First-principles data

A (0001) slab of CuIr2Rh2 (space group P-3m1, no. 164) was studied in PET-MAD, where its E_ads(H2O, molecular) (MLIP energies and geometries) equals -0.43 eV.